At the AM05 level, Sc5SiSe3S (space group Cm) (remark: doubtful: it includes the strain energy of another functional's geometry) shows a ΔH_f of -1.5 eV/atom.

According to r2SCAN+U+rVV10, RbNa2MnI6 (space group P1) has a ΔH_f of -1.1 eV/atom.

According to r²SCAN, Sn(AsO4)F (space group Pnma) has a ΔH_f of -1.7 eV/atom.

At the HSE06 level, LaCe2SnO (space group P4/mmm) (remark: doubtful: the reference from which the result counts may be unsound) shows a ΔH_f of -1.9 eV/atom.

At the r²SCAN level, Ba2Au5Ga2 (space group P4/mmm) shows a ΔH_f of -0.6 eV/atom.

According to PBEsol, Ti4CuAgAl6 (space group C2/m) has a ΔH_f of -0.4 eV/atom.

According to r2SCAN+rVV10, Sr3Ga2P4 (space group C2/c) has a ΔH_f of -1.1 eV/atom.

At the MS2 level, Pd7Zn (space group Fm-3m) shows a ΔH_f of -0.2 eV/atom.